crystal; space group; functional; result
AgCoSb2; P-3m1, No. 164; GAM; cell volume (4 atoms) 84.99 Å³
YNiAg; Pmma; TM; "cell volume 116.2 Å³; number of formula units Z 2"
Bi2BaO6; P-31m, No. 162; PBEsol+D3(BJ); "cell volume 156.1 Å³; number of formula units Z 1"
TcInI6; C2/m, No. 12; r²SCAN+rVV10; cell volume (16 atoms) 616.3 Å³
K2PtO2; I4/mmm; r²SCAN+rVV10; "cell volume 203.4 Å³; number of formula units Z 2; volume per atom 20.34 Å³"
Mo3Ta5; P4/mmm, No. 123; EAM (force field); "cell volume 136.3 Å³; number of atoms in the cell 8"
Ti2CaBaO6; Cmcm, No. 63; DFT-PBEsol; "cell volume 478.0 Å³; number of formula units Z 4"
Al2ScCNO; R-3m, No. 166; SevenNet-l3i5+D3(BJ) (machine-learned potential); "cell volume (hexagonal axes, Z = 6) 397.1 Å³; volume per atom 11.03 Å³"
ZrHf2Ba2O8; C2/m, No. 12; DFT-r2SCAN; cell volume (Z = 2) 426.9 Å³
Rh5V3; Amm2, No. 38; DFT-r2SCAN; cell volume (Z = 2) 215.7 Å³
FeMn3N4; I-42m, No. 121; DFT-r2SCAN; "cell volume 176.3 Å³; number of formula units Z 2"
Zr2MnIn; P4/mmm; DFT-PBEsol; "cell volume (4 atoms) 74.44 Å³; volume per atom 18.61 Å³"